Simulation summary

rhombohedral BiAlO3 in R3c, O vacancy
functional: r²SCAN with HSE06 band edges
transition level above valence band (+2/0): 2.98 eV
transition level below conduction band (+2/0): 1.16 eV
transition level above valence band (0/-2): 3.92 eV
transition level below conduction band (0/-2): 0.22 eV

quartz (silica) in P3221, Si-site vacancy next to a substitutional Zr impurity at the Si site
functional: r2SCAN
remark: Zr_Si–v_Si(-2) can rearrange into a lower defect; Zr_Si–v_Si(-2) may not be converged; Zr_Si–v_Si can rearrange into a lower defect
transition level above valence band (-1/-2): 5.00 eV

chalcopyrite CdGeAs2 in I-42d, Ge on Cd's site
functional: HSE06
transition level above valence band (+2/+1): 0.51 eV
transition level below conduction band (+2/+1): 0.01 eV
transition level above valence band (+1/0): 0.52 eV
transition level below conduction band (+1/0): 0.00 eV

cuprite cuprous oxide, substitutional Cl impurity at the O site next to a substitutional Cl impurity at the O site
functional: HSE06
transition level above valence band (+2/+1): 0.49 eV
transition level below conduction band (+2/+1): 1.54 eV
transition level above valence band (+1/0): 0.64 eV
transition level below conduction band (+1/0): 1.39 eV
transition level above valence band (0/-1): 1.27 eV
transition level below conduction band (0/-1): 0.77 eV

β-Ga2O3 in C2/m, C on O's site next to interstitial Li
functional: HSE06
remark: the host may rearrange around C_O–Li_i(+3)
transition level above valence band (+3/+1): 1.93 eV
transition level below conduction band (+3/+1): 2.26 eV

SrSnS3 in Pnma, interstitial Sn
functional: r²SCAN with HSE06 band edges
remark: further charges may be stable
transition level above valence band (+1/0): 1.40 eV
transition level below conduction band (+1/0): 0.21 eV

Ca2SiB2O7 in P-421m, Ge on B's site
functional: DD-RSH-CAM
transition level above valence band (+1/-1): 6.04 eV
transition level below conduction band (+1/-1): 3.74 eV
transition level above valence band (-1/-3): 7.62 eV
transition level below conduction band (-1/-3): 2.16 eV

alpha-vanadium pentoxide, interstitial vanadium
functional: HSE06
remark: further charges may be stable
transition level above valence band (+5/+3): 1.23 eV
transition level below conduction band (+5/+3): 2.14 eV
transition level above valence band (+3/+2): 1.88 eV
transition level below conduction band (+3/+2): 1.49 eV
transition level above valence band (+2/+1): 2.44 eV
transition level below conduction band (+2/+1): 0.93 eV

Zn4V2O9 in P21, substitutional Si impurity at the vanadium site, 2a position with (x, y, z) = (0.36, 0.19, 0.52)
functional: HSE06
transition level above valence band (0/-1): 0.57 eV
transition level below conduction band (0/-1): 3.42 eV

NbO(AsO4) in P4/n, substitutional Ti impurity at the Nb site
functional: r²SCAN with HSE06 band edges
remark: further charges may be stable
transition level above valence band (+2/0): 1.24 eV
transition level below conduction band (+2/0): 3.60 eV

Cd4BeSe5 in I-4, Be-site vacancy
functional: HSE06
remark: further charges may be stable
transition level above valence band (+2/0): 0.43 eV
transition level below conduction band (+2/0): 1.55 eV
transition level above valence band (0/-2): 0.81 eV
transition level below conduction band (0/-2): 1.17 eV

monoclinic HfO2 in P21/c, interstitial N next to interstitial N
functional: HSE06
transition level above valence band (+4/+2): 1.02 eV
transition level below conduction band (+4/+2): 4.67 eV
transition level above valence band (+2/0): 1.90 eV
transition level below conduction band (+2/0): 3.78 eV
transition level above valence band (0/-1): 3.33 eV
transition level below conduction band (0/-1): 2.36 eV

CdAl4Sb4S in R3m, N on S's site
functional: r²SCAN+rVV10 with HSE06 band edges
transition level above valence band (0/-1): 0.05 eV
transition level below conduction band (0/-1): 1.29 eV

AgCu2NbSe4 in P-42m, Cu on Nb's site
functional: DD-RSH-CAM
transition level above valence band (+1/0): 0.35 eV
transition level below conduction band (+1/0): 2.12 eV
transition level above valence band (0/-1): 0.94 eV
transition level below conduction band (0/-1): 1.52 eV
transition level above valence band (-1/-2): 1.60 eV
transition level below conduction band (-1/-2): 0.86 eV

ordered Cd0.8Zn0.2S in R3m, S-site vacancy, 3a position with (x, y, z) = (0, 0, 0.45)
functional: r²SCAN with HSE06 band edges
remark: further charges may be stable
transition level above valence band (+2/0): 1.56 eV
transition level below conduction band (+2/0): 0.64 eV

scheelite lanthanum niobate, substitutional Ti impurity at the Nb site
functional: r²SCAN with HSE06 band edges
remark: further charges may be stable
transition level above valence band (+2/+1): 0.73 eV
transition level below conduction band (+2/+1): 5.05 eV

Zn3Mo2O9 in P21/m, Mo-on-Zn antisite defect, crystallographic site 2e, x/a = 0.35, y/b = 0.25, z/c = 0.2
functional: HSE06
remark: further charges may be stable
transition level above valence band (+1/0): 4.04 eV
transition level below conduction band (+1/0): 0.45 eV

CdZn2Te3 in Cc, interstitial Zn
functional: r²SCAN+rVV10 with HSE06 band edges
transition level above valence band (+2/+1): 1.26 eV
transition level below conduction band (+2/+1): 0.75 eV
transition level above valence band (+1/0): 1.42 eV
transition level below conduction band (+1/0): 0.59 eV

Zn4Se3S in P-43m, S on Zn's site
functional: DD-RSH-CAM
transition level above valence band (+2/+1): 0.34 eV
transition level below conduction band (+2/+1): 2.87 eV
transition level above valence band (+1/0): 0.78 eV
transition level below conduction band (+1/0): 2.44 eV
transition level above valence band (0/-1): 2.08 eV
transition level below conduction band (0/-1): 1.14 eV

BaZn2(AsO4)2 in P21/c, As-site vacancy
functional: HSE06
transition level above valence band (-1/-3): 3.81 eV
transition level below conduction band (-1/-3): 1.38 eV

AgTaO3 (silver tantalate) in R-3c, substitutional vanadium impurity at the Ta site
functional: r²SCAN with HSE06 band edges
remark: further charges may be stable
transition level above valence band (+4/+3): 0.59 eV
transition level below conduction band (+4/+3): 2.78 eV
transition level above valence band (+3/+2): 0.92 eV
transition level below conduction band (+3/+2): 2.46 eV
transition level above valence band (+2/0): 1.01 eV
transition level below conduction band (+2/0): 2.36 eV

rutile tin dioxide in P42/mnm, substitutional Ga impurity at the Sn site next to a substitutional F impurity at the O site
functional: PBE0
transition level above valence band (+1/0): 0.77 eV

skutterudite IrP3 in Im-3, C on P's site
functional: r²SCAN with HSE06 band edges
transition level above valence band (0/-1): 0.01 eV
transition level below conduction band (0/-1): 0.71 eV

Al2TeSe2 in I41md, Te-on-Al antisite defect
functional: r²SCAN+rVV10 with HSE06 band edges
remark: further charges may be stable
transition level above valence band (0/-1): 1.36 eV
transition level below conduction band (0/-1): 1.93 eV
transition level above valence band (-1/-3): 2.01 eV
transition level below conduction band (-1/-3): 1.27 eV

HfS2 in Fd-3m, interstitial Hf
functional: r²SCAN with HSE06 band edges
remark: Its formation energy is below zero at every Fermi level, so either the crystal takes up this defect in bulk, or a competing phase that would limit it isn't listed
transition level above valence band (+4/+3): 1.36 eV
transition level below conduction band (+4/+3): 0.07 eV
transition level above valence band (+3/+2): 1.40 eV
transition level below conduction band (+3/+2): 0.04 eV
transition level above valence band (+2/+1): 1.42 eV
transition level below conduction band (+2/+1): 0.02 eV

CaAl2O4 (monocalcium aluminate) in P21/c, substitutional Mg impurity at the Al site, crystallographic site 4e, x/a = 0.3, y/b = 0.1, z/c = 0.89
functional: r²SCAN with HSE06 band edges
transition level above valence band (+1/0): 0.92 eV
transition level below conduction band (+1/0): 5.34 eV
transition level above valence band (0/-1): 1.59 eV
transition level below conduction band (0/-1): 4.67 eV

wurtzite gallium nitride in P63mc, Ag interstitial
functional: r²SCAN with HSE06 band edges
remark: further charges may be stable
transition level above valence band (+1/0): 3.17 eV
transition level below conduction band (+1/0): 0.03 eV

Li2O (lithium oxide) in Pnma, H interstitial
functional: HSE06
transition level above valence band (+1/-1): 4.10 eV
transition level below conduction band (+1/-1): 3.39 eV

SrIn2Se4 in Fddd, substitutional Mn impurity at the In site, Wyckoff site 32h, x = 0.09, y = 0.0, z = 0.95
functional: HSE06
transition level above valence band (+1/0): 0.12 eV
transition level below conduction band (+1/0): 2.43 eV
transition level above valence band (0/-1): 0.63 eV
transition level below conduction band (0/-1): 1.93 eV

AgIn5Se8 in P-42m, In on Se's site, site 4n at 0.28 0.28 0.88
functional: HSE06
transition level above valence band (+1/0): 1.17 eV
transition level below conduction band (+1/0): 0.02 eV

α-alumina, interstitial O next to a H interstitial
functional: HSE06
remark: the host may rearrange around H_i–O_i(-3)
transition level above valence band (-1/-3): 6.53 eV
transition level below conduction band (-1/-3): 1.57 eV

4H-silicon carbide, substitutional Ge impurity at the Si site next to a substitutional Ga impurity at the Si site
functional: r2SCAN
remark: Ga_Si–Ge_Si(+1) may not be converged; at or just beyond a band edge in HSE06
transition level above valence band (+1/0): -0.16 eV